First-principles data

SrBeSbH [P3m1] | r2SCAN+D3(BJ)-ATM | average volume per atom: 18.9 Å^3/atom